compound & space group & theory & phonon-limited resistivity at 300 K along the best direction in r2SCAN [μΩ cm] \\
\hline
NiPrGe & Pnma & DFT-r2SCAN & 98.52 \\